Crystal	Symmetry	System	Method	Remark	Result	measured
TcCsF6	R-3m, rhombohedral	-	HSE06	-	computed Eg 1.96 eV	-
TeSe2	P2, monoclinic	-	r2SCAN+rVV10	-	effective hole mass along a direction tilted 25° from the normal to the b–c plane 0.24 m0; hole mass along the b-axis 0.66 m0; hole mass 10° off [10−1] 0.72 m0	-
Mg3TeO6	R-3, rhombohedral	-	r²SCAN	-	D_calc 4.47 g/cc; formation energy with respect to competing phases -49 meV per atom; cohesive energy (E_coh) 4.78 eV atom⁻¹	density 4.47 g/cm³ (rhombohedral Mg3TeO6 type, X-ray density)
Ga3Ta	I4/mmm, tetragonal	-	r²SCAN	-	ΔEf -0.20 eV atom⁻¹	-
Ni4Ti3Sb4	I-42m, tetragonal	-	r2SCAN shifted to the HSE06 gap	-	computed onset energy in excess of the band gap Eg 0.49 eV; direct absorption edge (α = 10 μm⁻¹) 1.63 eV; α at 589 nm (direct transitions only) 65 per μm; ideal solar cell efficiency η (thickness L = 0.5 μm, direct absorption) 17.7 %	-
Ni2AgAuSe8	C2/m	-	optPBE-vdW	-	DOS near EF (about ±0.4 eV) 0.475 states/eV per atom	-
Hf0.75Nb0.25O2	P2_1/c, monoclinic	randomly substituted solid solution	r²SCAN	-	alloy mixing energy E_mix 17.7 meV per atom; regular-solution interaction parameter 0.283 eV per shared site; D_calc 9.16 g/cc; volume in excess of the Vegard's law prediction 0.6 %	-
MoNb3N4	P-6m2, hexagonal	-	r²SCAN	-	phonon-limited resistivity at 300 K along the most conductive direction (r2SCAN) 22.54 micro-ohm cm; maximum-to-minimum directional resistivity ratio from the r²SCAN functional 1.11; phonon contribution to the resistivity at 77 K (Ziman formula, r2SCAN meta-GGA) 1.15 micro-ohm cm; phonon-limited temperature coefficient of resistivity α (r2SCAN, 300 K) 0.480 % per K; electron transport lifetime τtr at 300 K (Drude model, r2SCAN) 13.8 fs; Drude plasma frequency calculated with r2SCAN 3.83 eV	-
SbAs3Te6	P2_1/m, monoclinic	(001)-oriented surface, Te-terminated, with Te and As beneath, from the bulk band edges	HSE06	-	E_vac − E_VBM 4.77 eV	-
normal spinel Mg2TiO4	Fd-3m	Al on Ti's site, in the growth that favours it most	r2SCAN with HSE06 band edges	further charges may be stable	defect formation energy of the -1 charge state for EF at the valence band edge 3.46 eV	-
Ba2ZnWO6	Fm-3m	(100) surface, ending in half a plane of Ba over O, from the bulk band edges	HSE06	-	E_vac − E_VBM 4.67 eV	-
ZrGeTe4	Cmc2_1, orthorhombic	-	B3LYP	it relaxed far from the starting structure	ΔEf -0.59 eV atom⁻¹	-